First-principles data

corundum-type Nb2Mg4O9 was studied in r2SCAN meta-GGA, where its rms atomic displacement of magnesium per Cartesian direction at 0 K equals 0.050 angstrom, its rms atomic displacement of niobium per Cartesian direction at 0 K equals 0.032 angstrom and its rms atomic displacement of oxygen per Cartesian direction at 0 K equals 0.053 angstrom.

Pt3Pd3W2 (space group C222, no. 21) was studied in PBEsol+SOC, where its mean density of states in a window of roughly ±0.2 eV centred on E_F equals 0.650 states/eV per atom.

Within r2SCAN meta-GGA, Zn2AuBa (space group R3m, no. 160) is found to have a formation energy per atom of -0.44 eV atom⁻¹.

Within optPBE-vdW, NiNb2Si2 (space group Immm, no. 71) is found to have a formation energy per atom of -0.64 eV atom⁻¹.

Ni50W33B17 glass was studied in r2SCAN meta-GGA (remark: a learned potential made the glass; this method failed its lab check), where its total thermal conductivity κ_tot at room temperature equals 5.29 W/(m K), its κ_e at room temperature equals 4.71 W/(m K) and its vibrational thermal conductivity at room temperature equals 0.58 W/(m K).

ZnCo3O7 (space group R-3) was studied in r2SCAN+U, where its ab-plane hole mass equals 6.1 m₀ and its m_h* (∥ c) equals 8.7 m₀.

Within PBEsol+D4, MgKRbH4 (space group I4mm, no. 107) (15 GPa) is found to have a static dielectric constant of 6.2.

a crystalline Ta3Ru/ZrO2 gate stack, with 7 interfacial O atoms per nm² was studied in r2SCAN with HSE06 band edges (remark: a learned potential made the glass; doubtful), where its Φ_Bp equals 3.606 eV.